Formula & Symmetry & Case & Functional & Result \\
\hline
double perovskite Ca$_2$ScSbO$_6$ & - & - & r²SCAN & volume 12.2 Å³/atom \\
MoF5 & C2/c & - & r2SCAN+U+rVV10 shifted to the HSE06 gap & calculated onset above band gap 0.28 eV; onset of direct absorption at 10 per μm 5.02 eV; direct absorption at 589 nm 0.83 per μm; efficiency of an ideal solar cell 0.5 μm thick by direct absorption 10.1 % \\
(110)-oriented Ag$_2$CdGeO$_4$ surface & No. 82 & outermost layer a half-occupied layer of AgCd, subsurface O and O & r²SCAN & surface energy 0.81 J/m2 \\
Bi$_2$S$_2$Te & No. 166 & two-dimensional (2D) nanosheet, 3L & rVV10 & cleavage energy 0.40 J/m2 \\
Zr$_2$Zn & No. 140 & - & r²SCAN & states at the Fermi level per eV per atom of its element (Zr 4d) 0.90; states at the Fermi level per eV per atom of its element (Zn 3d) 0.012 \\
magnesium telluride & No. 136 & - & r2SCAN+rVV10 shifted to the HSE06 gap & onset of direct absorption at 1 per μm 3.43 eV; calculated onset above band gap 0.12 eV; onset of direct absorption at 10 per μm 4.13 eV; direct absorption at 589 nm 0.00 per μm; efficiency of an ideal solar cell 0.5 μm thick by direct absorption 1.5 % \\
Ba2CoCuN & P4/mmm & - & r²SCAN & net moment 0.00 μB/atom \\
La$_2$Au$_2$Ge$_3$ & No. 63 & - & r²SCAN & interband ε2 (3 eV) 16; interband ε2 (5 eV) 8.6 \\